Calculated properties

At the r²SCAN level, FrPtTeO6 (space group P312) shows a TCW of 23 K.